Calculated properties

1. K2EuGeSe5 (P2_1/c, No. 14): PBE (remark: it relaxed far from the starting structure) unit-cell volume 1080 Å³, number of formula units Z 4
2. La2RhZn2 intermetallic (C2/m, No. 12): r2SCAN unit cell volume (Z = 4) 488.0 Å³, volume per atom 24.40 Å³
3. calcium silver copper fluoride CaAg2CuF6 (P2_1/c, No. 14): r2SCAN cell volume V (Z = 2) 276.0 Å³
4. V10NbW intermetallic (P2/m, No. 10): PBEsol volume of the conventional unit cell (12 atoms) 162.9 Å³, volume per atom 13.58 Å³
5. delafossite AgNiO2 (R-3m, No. 166): PBEsol cell volume V (hexagonal axes) 133.1 Å³, number of formula units Z 3
6. PbCd2SeTe2 (Cm, No. 8): PBEsol cell volume (12 atoms) 423.4 Å³
7. NbWMo4 (Cmmm): LDA unit-cell volume 185.9 Å³, number of atoms in the cell 12
8. copper iridium sulfide CuIrS2 (R-3m, No. 166): r2SCAN+SOC cell volume (hexagonal axes, Z = 3) 221.1 Å³
9. molybdenum rhenium iron boride MoReFeB2 (Cmmm, No. 65): PBE conventional cell volume (20 atoms) 206.4 Å³
10. Zn2GeSiN4 (P2_1, No. 4): LDA conventional cell volume 168.6 Å³, number of atoms in the cell 16
11. ScCu4Au intermetallic (F-43m, No. 216): HSE06 conventional cell volume (Z = 4) 339.4 Å³
12. PtNiAuGa intermetallic (P4mm, No. 99): r2SCAN cell volume V (Z = 1) 56.75 Å³
13. LaCdAl (C2/m): r2SCAN unit cell volume 308.6 Å³, number of formula units Z 4, volume per atom 25.72 Å³
14. Sr4YO4N (I4/m, No. 87): r2SCAN unit-cell volume (20 atoms) 333.8 Å³
15. Sc2Ru5RhAl4 intermetallic (P-3m1, No. 164): SCAN unit cell volume 169.0 Å³, number of atoms in the cell 12
16. CaNiCuSi (P63mc): r2SCAN volume of the unit cell 137.7 Å³, number of formula units Z 2